Calculated properties

- CuCoC4N4Se4 (space group I-4, #82): r2SCAN (remark: another spin order may be lower) net moment 4.00 μB per formula unit
- tetragonal CoSe (space group P4/nmm, #129): r²SCAN+rVV10 net moment 0.00 μB per formula unit
- Ti3NbCo8Al4 (space group Pm-3m): AM05 net moment 4.18 μB per formula unit
- MgBeS2 (space group P41212, #92): r2SCAN net moment 0.00 μB per formula unit
- FeCoSi (space group Pnma, #62): r2SCAN net moment 3.43 μB per formula unit
- CaTaF7 (space group Imma, #74): HSE06 net moment 0.00 μB per formula unit
- Sr2Ag(PO4)2 (space group C2/m, #12): r2SCAN net moment 0.00 μB per formula unit
- RbOsOF4 (space group C2/m, #12): r²SCAN+rVV10 net moment 0.00 μB per formula unit
- Ag2PuCl6 (space group C2/m): PBEsol (remark: another spin order may be lower) net moment 4.00 μB per formula unit
- CaMn2Bi2 (space group P21/m): r²SCAN+rVV10 (remark: not the ground state) net moment 8.44 μB per formula unit
- C15 LaCo2: optPBE-vdW (remark: another spin order may be lower) net moment 1.05 μB per formula unit
- Zn3TeO6 (space group C2/c): r2SCAN net moment 0.00 μB per formula unit
- TaV2O6 (space group P42nm, #102): r2SCAN (remark: another spin order may be lower) net moment 3.00 μB per formula unit
- Ca3CoRhO6 (space group R-3c): r2SCAN (remark: the magnetic order is undecided) net moment 4.00 μB per formula unit
- TaFeAl2 (space group Cmcm, #63): r2SCAN net moment 0.00 μB per formula unit
- PrGaO3 (space group R-3c, #167): r²SCAN+U (remark: 4f moments left out) net moment 0.00 μB per formula unit
- CsKTe2 (space group P-62m, #189): r²SCAN+rVV10 net moment 0.00 μB per formula unit
- LiVB4 (space group P6/mmm, #191): r2SCAN net moment 0.00 μB per formula unit
- Sr2NiTeO6 (space group P4/mbm, #127): r2SCAN (remark: another spin order may be lower) net moment 1.18 μB per formula unit
- Sc6N2H7 (space group P-31m, #162): r2SCAN net moment 0.00 μB per formula unit
- La2CoNiI (space group P-6m2, #187): r2SCAN (remark: the magnetic order is undecided) net moment 0.00 μB per formula unit
- Co4AgZn5 (space group P4/mmm, #123): PBEsol (remark: the magnetic order is undecided) net moment 1.95 μB per formula unit
- alpha-Sr2VO4 (space group I4/mmm, #139): TPSS (remark: other calculations of this phase find no net moment) net moment 0.92 μB per formula unit
- SrMgPt (space group P4/nmm): r2SCAN net moment 0.00 μB per formula unit
- MnRu2Sb (space group R-3m, #166): HSE06 net moment 0.00 μB per formula unit
- CeTiGe2 (space group I41/amd, #141): r2SCAN (remark: the magnetic order is undecided) net moment 0.09 μB per formula unit
- AmAtF (space group P4/nmm): r²SCAN+rVV10 net moment 0.00 μB per formula unit
- full-Heusler TiCo2Sn: r2SCAN net moment 2.0 μB per formula unit
- YBiSe3 (space group P21/m, #11): r²SCAN+rVV10 net moment 0.00 μB per formula unit
- CuInSnSe4 (space group I-4, #82): HSE06 net moment 0.00 μB per formula unit
- SrCoGaO6 (space group P312, #149): HSE06 (remark: another spin order may be lower) net moment 4.00 μB per formula unit
- Ti3VMn4B4 (space group Amm2, #38): PBEsol (remark: another spin order may be lower) net moment 0.54 μB per formula unit